DFT results

Task: estimate the DFT (r2SCAN) result for ordered InAs0.25P0.75 (P-43m, no. 215).
Answer: density 4.93 g/cm³, energy above competing phases 4 meV/atom and cohesive energy 3.20 eV/atom

Q: What does DFT (r2SCAN) give for ZrMo5 (C2/m, no. 12)?
A: The elastic constant (C11) is 381 GPa, the elastic constant (C12) is 135 GPa, the elastic constant (C13) is 162 GPa, the elastic constant (C22) is 416 GPa, the elastic constant (C23) is 138 GPa and the elastic constant (C33) is 381 GPa.

Q: What does r²SCAN with HSE06 band edges give for the point defect Y_i in CaFe2O4-type SrY2O4 (under the most favorable growth conditions for the defect) (remark: further charges may be stable)?
A: The formation energy with Fermi level at valence band top (charge +3) is -6.06 eV, the formation energy with Fermi level at valence band top (charge +2) is -1.59 eV, the formation energy with Fermi level at valence band top (charge +1) is 3.08 eV, the formation energy with Fermi level at valence band top (charge 0) is 7.63 eV, the formation energy with Fermi level at valence band top (charge -1) is 13.34 eV and the formation energy with Fermi level at valence band top (charge -2) is 18.40 eV.

Task: estimate the hybrid DFT (HSE06) result for F on Te's site in MgHg3Te4 (P-43m).
Answer: transition level above valence band (+1/0) 0.77 eV and transition level below conduction band (+1/0) 0.00 eV

Task: estimate the DFT (r2SCAN) result for LaPdCd (P-62m, no. 189).
Answer: resistivity times mean free path along worst axis 24.1 ×10⁻¹⁶ Ω m²

Task: estimate the DFT (r2SCAN) result for Y4NiAg3 (P4/mmm, no. 123).
Answer: plasma frequency 4.99 eV, rms Fermi velocity 5.77 ×10⁵ m/s, resistivity times mean free path 11.8 ×10⁻¹⁶ Ω m², lowest plasma frequency 4.96 eV, highest plasma frequency 5.00 eV and resistivity times mean free path along best axis 11.4 ×10⁻¹⁶ Ω m²

Task: estimate the r²SCAN+U result for rutile FeF2 (P42/mnm, no. 136).
Answer: vibrational free energy (50 K) 48 meV/atom, vibrational free energy (100 K) 46 meV/atom, vibrational free energy (200 K) 34 meV/atom, vibrational free energy (298 K) 13 meV/atom, vibrational free energy (600 K) -92 meV/atom and vibrational free energy (1000 K) -288 meV/atom

Q: What does r²SCAN+rVV10 give for Ca3PbTe2Br4 (Pm, no. 6)?
A: The formation energy is -1.93 eV per atom.

Task: estimate the DFT (r2SCAN) result for Sc5Ir4Zn (P4/mmm, no. 123).
Answer: mean Bader charge (Sc) 1.61 e, mean Bader charge (Ir) -1.73 e and mean Bader charge (Zn) -1.10 e

Task: estimate the DFT (r2SCAN) result for LaRh2GaAs (P4/nmm).
Answer: electrons per atom (filled shells, As 4p) 3.4 and band centre from the Fermi level (filled shells, As 4p) -4.45 eV

Q: What does B3LYP give for Cr3B4 (Immm, no. 71)?
A: The spin moment of Cr is 2.29 μB.

Task: estimate the r²SCAN+U result for NaSrVF6 (P312, no. 149).
Answer: nearest neighbours (V–F) 1.95 Å, nearest neighbours (Na–F) 2.25 Å and nearest neighbours (Sr–F) 2.44 Å

Task: estimate the DFT (r2SCAN) result for CuAl2 (Pnma).
Answer: wavelength (dip in reflectance) 570 nm and reflectance (dip in reflectance) 72 %

Task: estimate the r²SCAN+U shifted to the HSE06 gap result for Cs2MnSn3O8 (R3m, no. 160).
Answer: refractive index at 589 nm (across c) 1.84 and refractive index at 589 nm (along c) 1.76

Task: estimate the PET-MAD result for the (121) surface of YVO3 (Pnma).
Answer: adsorption energy of whole H2O by a learned potential, which relaxed the structures -1.16 eV

Task: estimate the r²SCAN+rVV10 result for Tl2Ga2Te3 (C2/m, no. 12).
Answer: electrons per atom (filled shells, Tl 6s) 1.9, band centre from the Fermi level (filled shells, Tl 6s) -5.82 eV, electrons per atom (filled shells, Tl 6p) 1.1, electrons per atom (filled shells, Ga 4s) 1.2, band centre from the Fermi level (filled shells, Ga 4s) -7.42 eV and electrons per atom (filled shells, Ga 4p) 1.9

Q: What does DFT (r2SCAN) give for TiMo2Ga9 (Fmmm, no. 69) (cell parameters taken from TiMo2Al9)?
A: The lowest optical phonon at the zone centre (negative if imaginary) is 49.42 cm⁻¹.

Q: What does DFT (r2SCAN) give for O3-KCrS2?
A: The rms displacement along one axis at 0 K (K) is 0.059 Å, the rms displacement along one axis at 0 K (Cr) is 0.042 Å and the rms displacement along one axis at 0 K (S) is 0.049 Å.

Q: What does r²SCAN+rVV10 give for CsLiYCl5 (C2/c, no. 15)?
A: The mean Bader basin volume (Cs) is 38.4 Å³, the mean Bader basin volume (Li) is 3.9 Å³, the mean Bader basin volume (Y) is 13.9 Å³ and the mean Bader basin volume (Cl) is 36.5 Å³.

Q: What does DFT (r2SCAN) give for LaMgNiAl (Amm2, no. 38)?
A: The interband ε2 (0.5 eV) is 51, the interband ε2 (0.75 eV) is 40, the interband ε2 (1 eV) is 32, the interband ε2 (1.25 eV) is 30, the interband ε2 (1.5 eV) is 28 and the interband ε2 (2 eV) is 25.

Q: What does r²SCAN+rVV10 give for amorphous GeTe (atomic ratio Ge:Te = 18:82) (remark: a learned potential made the glass)?
A: The harmonic heat capacity (100 K) is 0.174 J/(g K), the harmonic heat capacity (150 K) is 0.192 J/(g K), the harmonic heat capacity (200 K) is 0.200 J/(g K), the harmonic heat capacity (250 K) is 0.204 J/(g K), the harmonic heat capacity (300 K) is 0.206 J/(g K) and the harmonic heat capacity (400 K) is 0.209 J/(g K).

Task: estimate the DD-RSH-CAM result for the point defect H_O in ordered Hf0.5Zr0.5O2 (P21, no. 4) (site 2a: 0.43 0.14 0.37) (remark: further charges may be stable).
Answer: transition level above valence band (+1/0) 5.62 eV, transition level below conduction band (+1/0) 1.12 eV, transition level above valence band (0/-1) 5.67 eV and transition level below conduction band (0/-1) 1.07 eV

Q: What does hybrid DFT (HSE06) give for TlRuCl6 (R-3m, no. 166)?
A: The calculated band gap is 1.50 eV.

Q: What does r²SCAN+rVV10 give for Tl4ErY3S8 (R-3m, no. 166)?
A: The electron density of states mass is 1.7 m_e, the effective density of conduction states at 300 K is 5.6e+19 per cm³, the distance to the next conduction band is 0.00 eV, the hole mass is 0.36 m_e, the hole density of states mass is 0.41 m_e and the effective density of valence states at 300 K is 6.5e+18 per cm³.

Task: estimate the PET-OMAD-S (machine-learned potential) result for MgBe2S3 (Cc, no. 9).
Answer: bulk modulus 78 GPa

Q: What does MACE-MPA-0 (machine-learned potential) give for Hg3Mg3S5Te (P3m1)?
A: The shear modulus (Hill average) is 14.13 GPa, the Young's modulus (Hill average) is 38.53 GPa, the elastic constant C11 is 64.01 GPa, the elastic constant C12 is 38.13 GPa, the elastic constant C13 is 34.00 GPa and the elastic constant C33 is 82.74 GPa.

Q: What does DFT (r2SCAN) give for Th2N2Te (001) (I4/mmm, no. 139) (top layer a half layer of Te, then Th)?
A: The empty surface states below conduction bottom is 0.32 eV and the tensile surface stress averaged over directions is 0.3 N/m.

Q: What does DFT (r2SCAN) give for Fe2NiPd9 (P4/mmm, no. 123)?
A: The field gradient Vzz (Fe) is -0.69 ×10²¹ V/m², the field gradient's asymmetry (Fe) is 0.00, the field gradient Vzz (Ni) is 5.35 ×10²¹ V/m², the field gradient's asymmetry (Ni) is 0.00, the quadrupole coupling size (Ni) is 21.0 MHz and the highest NQR line (Ni) is 10.5 MHz.

Q: What does hybrid DFT (HSE06) give for the point defect Va_Si in Ga2SiS (I-42d, no. 122) (remark: further charges may be stable)?
A: The transition level above valence band (+2/0) is 0.39 eV, the transition level below conduction band (+2/0) is 1.73 eV, the transition level above valence band (0/-2) is 1.11 eV and the transition level below conduction band (0/-2) is 1.00 eV.

Task: estimate the DFT (r2SCAN) result for MgBeSn2P4 (I-4).
Answer: isochoric specific heat at 298 K 0.432 J/(g K)

Task: estimate the DFT (r2SCAN) result for Fe12P5 (R32, no. 155) (remark: metallic, and in good metals electrons carry most of the heat).
Answer: bulk over shear modulus 2.02, longitudinal sound speed 6.29 km/s, transverse sound speed 3.44 km/s, mean sound speed 3.83 km/s, Debye temperature 510 K and minimum lattice thermal conductivity 1.5 W/(m K)

Task: estimate the DFT (r2SCAN) result for Ni2Ga (P-3m1, no. 164).
Answer: resistivity times mean free path along worst axis 18.6 ×10⁻¹⁶ Ω m²